First-principles data

When MgAgAu (space group Cmcm) is calculated with DFT (r2SCAN), the mean Bader basin volume V_Bader of Mg is 5.8 Å3, the mean Bader basin volume V_Bader of Ag is 19.5 Å3 and the mean Bader basin volume V_Bader of Au is 26.6 Å3. We ran r²SCAN+U on cubic thallium nickel vanadium fluoride (Tl2NiVF6) (space group Fm-3m, cubic) and found that its mean Bader basin volume V_Bader of Tl is 24.1 Å3, its mean Bader basin volume V_Bader of Ni is 8.7 Å3, its mean Bader basin volume V_Bader of V is 10.1 Å3 and its mean Bader basin volume V_Bader of F is 12.5 Å3.